With DFT-PBE, we obtain for rhombohedral Al₂CTe in R3m a unit-cell volume (hexagonal axes, Z = 3) of 235.0 Å³.
With DFT-r2SCAN, we obtain for Cu2Si2As3P in Pmn21 a volume of the unit cell of 312.5 Å³ and a number of atoms in the cell of 16.
With BEEF-vdW, we obtain for hexagonal ZrHfCSb in P6₃mc a unit cell volume of 142.4 Å³ and a number of atoms in the cell of 8.
With DFT-r2SCAN, we obtain for monoclinic Ni₂Pd₂TiHf₂Sb₄ in Pm a unit cell volume (11 atoms) of 210.3 Å³ and a volume per atom of 19.12 Å³.